We ran r²SCAN+rVV10 on NbS2Cl2 (C2/m, monoclinic) (T = 600 K) and found that its median mean free path of heat-carrying phonons is 23 nm, its median vg of heat-carrying phonons is 3.0 km/s and its median phonon scattering time for heat-carrying modes is 7.0 ps.
We ran r²SCAN on LaSc6Zr2 (P-6m2, hexagonal) and found that its average volume per atom is 25.9 Å³/atom.
We ran PBEsol on GdF3 (P6_3/mmc, hexagonal) and found that its mass density is 7.456 g/cm3, its average nearest-neighbor distance is 2.296 angstrom, its cell length a is 3.962 angstrom, its lattice parameter c is 7.018 angstrom and its Gd-site bond length averaged over the 11 nearest neighbours is 2.453 angstrom. As measured, GdF3 (orthorhombic YF3 type, Pnma) has a density of 7.047 g/cm³ (X-ray density, X-ray diffraction).
We ran r²SCAN on Ag2CdSnSe2S2 (C2, monoclinic) and found that its mass density is 5.29 g/cm3, its signed distance to the hull of all other phases (positive above) is -1 meV/atom and its crystal binding energy relative to isolated atoms is 3.07 eV/atom.
When NaBaPdH3 (P6_3/mmc, hexagonal) is calculated with r²SCAN+SOC, the intrinsic conductivity per unit relaxation time (σ/τ) at T = 900 K is 0.00023 ×10¹⁸ per Ω m s.
When Ba3Cu2Sn7 (Cmmm, orthorhombic) is calculated with r²SCAN, the copper electric field gradient (Vzz) is 0.79 ×10²¹ V/m², the asymmetry parameter of the electric field gradient at Cu is 0.84, the magnitude of CQ(Cu) is 4.19 MHz and the highest zero-field quadrupole resonance frequency of the Cu nuclei is 2.33 MHz.
We ran r²SCAN on AgScCr2O8·2H2O (P-1) and found that its single-crystal elastic constant C11 is 112 GPa, its single-crystal elastic constant C12 is 27.9 GPa, its single-crystal elastic constant C13 is 47.7 GPa, its single-crystal elastic constant C22 is 62.5 GPa, its single-crystal elastic constant C23 is 43.8 GPa and its single-crystal elastic constant C33 is 110 GPa.
When Pr7Ni3 (P6_3mc, hexagonal) is calculated with r²SCAN, the mean atoms-in-molecules (AIM) charge on Pr is 0.71 e and the mean atoms-in-molecules (AIM) charge on Ni is -1.66 e.
When Cu5Ga (C2/m, monoclinic) is calculated with r²SCAN, the resistivity × MFP, worst axis is 7.84 ×10⁻¹⁶ Ω m².
We ran DD-RSH-CAM on the hydrogen interstitial (H_i) in BaTi4O9 (Pmmn, orthorhombic) and found that its E_ZPL (hole capture, initial charge 0) is 4.08 eV, its dFC (hole capture, initial charge state 0) is 1.19 eV, its mean energy of the phonons coupled to hole capture by a centre of charge 0 is 88 meV, its lower limit of the Huang-Rhys parameter for hole capture at q = 0 is 13.6, its ΔEb (classical, nonradiative hole capture, q = 0) is 1.75 eV and its peak photon energy emitted if hole capture by the 0 charge state is radiative is 2.89 eV.
We ran r²SCAN+rVV10 on C5H12Cl2N4OZn (P-1) and found that its magnitude of CQ(O) is 12.3 MHz and its highest zero-field quadrupole resonance frequency of the O nuclei is 3.39 MHz.
When ScTi2Al5 (P4/mmm, tetragonal) is calculated with r²SCAN, the average volume per atom is 16.7 Å³/atom.